{"compound": "Ag3Mg9Y", "space_group": "C2/m, no. 12", "method": "r2SCAN", "shear modulus [GPa]": 26.9, "Young's modulus [GPa]": 68.9, "Poisson ratio": 0.28, "density [g/cm³]": 3.80, "hydrostatic bulk modulus [GPa]": 52.9, "universal anisotropy index": 0.56}
{"compound": "Cu2ThAs2", "space_group": "Pnma, no. 62", "method": "r2SCAN", "calculated band gap [eV]": 0.0}
{"compound": "Zn2Rh3Hf2", "space_group": "C2/m, no. 12", "method": "r2SCAN", "absorption of a small sphere in water (400 to 700 nm) [μm²/μm³]": 14, "absorption of a small sphere in water (700 to 1350 nm) [μm²/μm³]": 5.2}
{"compound": "CaO", "space_group": "Pm-3m, no. 221", "method": "HSE06", "calculated band gap [eV]": 4.4, "measured": "CaO (NaCl type, Fm-3m): band gap 7.0 eV (approximate value)"}
{"compound": "BaAs2P", "space_group": "C2/m, no. 12", "method": "r2SCAN with spin–orbit coupling", "remark": "The undoped crystal's own electrons and holes change the coefficient by 10 μV/K or more up to 10¹⁸ per cm³ at 600 K and up to 10¹⁹ at 900 K, and the second set's often at heavier doping and lower temperature too. Those values, of which some even have their sign reversed, hang on the gap, and on giving electrons and holes the same relaxation time. r2SCAN usually makes a gap too narrow. HSE06 gives these bands a gap of 0.91 eV", "undoped Seebeck coefficient (300 K) [μV/K]": -145, "undoped Seebeck coefficient (600 K) [μV/K]": -139, "undoped Seebeck coefficient (900 K) [μV/K]": -165}
{"compound": "ZnAgK2Br5", "space_group": "Cmc2_1, no. 36", "method": "HSE06", "calculated band gap [eV]": 3.4}
{"compound": "Nb2Ti2Hf", "space_group": "P2_1/m, no. 11", "method": "r2SCAN", "nearest neighbours (Ti–Nb) [Å]": 2.59, "nearest neighbours (Nb–Nb) [Å]": 2.67, "nearest neighbours (Hf–Nb) [Å]": 2.87}
{"compound": "amorphous HfO2", "system": "Re on Hf's site, mean over sites", "method": "HSE06", "remark": "this method missed its lab check; a learned potential made the glass", "vertical level above valence band (charge +1 to +2) [eV]": 0.82, "vertical level below conduction band (charge +1 to +2) [eV]": 4.80, "vertical level above valence band (charge +1 to 0) [eV]": 4.07, "vertical level below conduction band (charge +1 to 0) [eV]": 1.55, "vertical level above valence band (charge 0 to +1) [eV]": 1.62, "vertical level below conduction band (charge 0 to +1) [eV]": 3.99}
{"compound": "Ta2Te3(20-1) [C2/m]/BiOF(001) [P4/nmm] interface", "method": "r2SCAN+rVV10", "remark": "this method failed a lab check: work of separation", "work of separation [J/m²]": 0.305}
{"compound": "TaMnBa2O6", "space_group": "I4/mmm, no. 139", "system": "at 600 kelvin", "method": "r2SCAN+U", "frequency below which heat is carried in 100 nm grains (50%) [cm-1]": 92, "frequency below which heat is carried in 100 nm grains (90%) [cm-1]": 335}
{"compound": "PbK2P4O12", "space_group": "I-4, no. 82", "system": "n-type conduction", "method": "HSE06 with spin–orbit coupling", "highest power factor over relaxation time (300 K) [×10¹⁰ W/(m K² s)]": 4.5, "highest power factor over relaxation time (600 K) [×10¹⁰ W/(m K² s)]": 7.2, "highest power factor over relaxation time (900 K) [×10¹⁰ W/(m K² s)]": 7.4}
{"compound": "ReNClF5", "space_group": "P2_1/m, no. 11", "method": "HSE06", "calculated band gap [eV]": 3.1}